Formula, Space group, System, Functional, Result
GaRh5Y6, Immm, -, DFT (r2SCAN), bulk elastic modulus 107 GPa
Re3TlSe4Cl2, P-1, hydrogen interstitial (H(i)), hybrid DFT (HSE06), (-1/+1) defect level above the top of the valence band 1.41 eV; (-1/+1) defect level below the bottom of the conduction band 0.78 eV
SnSc2FeO6, P1, -, r2SCAN+U, energy above hull (E_hull) 44 meV per atom; density ρ 5.11 g cm⁻³; ΔEf with SOC -2.806 eV/atom
Sc4GeS3, I4/mmm, -, DFT (r2SCAN), V/N 18.6 Å³ per atom